DFT results

Compound, Space group, Method, Remark, Result
ZnAg3Zr4Bi4, I4mm, r2SCAN, -, density 9.248 g/cc; avg. NN distance rNN 2.964 Å; a-axis lattice constant 6.303 Å; cell parameter along the c axis 14.37 Å; ⟨d⟩ from the Ag site to its 9 NNs 3.073 Å
amorphous Zn51In22Ga18W9 oxide, -, r²SCAN+rVV10, a learned potential made the glass, density 6.028 g/cc; E-modulus 95.696 GPa; mean cationic coordination number ⟨CN⟩ 4.647; average bond length d_avg 1.999 Å; formation energy per atom (E_form) -1.798 eV atom⁻¹
NaTa2Si4N8, Pnnm, r2SCAN, -, density 6.06 g/cc; decomposition energy (negative if stable) 87 meV per atom; cohesive energy per atom 6.12 eV atom⁻¹; DOS at EF 0.13 per eV per atom
Ba2Ac2GeS3, Pmma, r²SCAN+rVV10, -, density 5.83 g/cc; decomposition energy (negative if stable) 27 meV per atom; cohesive energy per atom 5.21 eV atom⁻¹; DOS at EF 0.13 per eV per atom
AuAgSb2Te2, "Cc, monoclinic", r²SCAN+rVV10, -, density 8.03 g/cc; cohesive energy per atom 3.00 eV atom⁻¹
rhodium phosphate (RhPO4), "Cmcm, orthorhombic", r2SCAN, -, density 5.15 g/cc; decomposition energy (negative if stable) 11 meV per atom; cohesive energy per atom 5.07 eV atom⁻¹
"melt-quenched amorphous S-Ge-Se (22 at.% Ge and 13 at.% Se, balance S)", -, r²SCAN+rVV10, a learned potential made the glass, density 2.73 g/cc
Hg2Pd9Sr, "I4/mmm, tetragonal", r2SCAN, -, density 11.82 g/cc; decomposition energy (negative if stable) 79 meV per atom; cohesive energy per atom 3.52 eV atom⁻¹; DOS at EF 0.95 per eV per atom
CdIn2GeAs4, I-42m, r²SCAN+rVV10, -, density 5.59 g/cc; decomposition energy (negative if stable) 6 meV per atom; cohesive energy per atom 3.11 eV atom⁻¹
BiCu2BSe4, "Ama2, orthorhombic", r2SCAN, -, density 6.234 g/cc; avg. NN distance rNN 2.265 Å; a-axis lattice constant 7.548 Å; cell length b 9.115 Å; cell parameter along the c axis 10.26 Å; ⟨d⟩ from the Bi site to its 4 NNs 2.822 Å
HfVO4, P2/c, r²SCAN+U, -, density 7.90 g/cc; decomposition energy (negative if stable) 13 meV per atom
amorphous Si94Y6 oxynitride with 9% N, -, a learned potential, -, density 2.468 g/cc; number of atoms per unit volume 69.638 atoms/nm³; mean cationic coordination number 4.104